First-principles data

1. silicon(IV) bromide [C2/c, monoclinic], at 8 GPa: HSE06+D3 CBM effective mass 1.25 m₀
2. N2 O3 Ti3 [Cmcm, orthorhombic]: r2SCAN meta-GGA CBM effective mass 1.10 m₀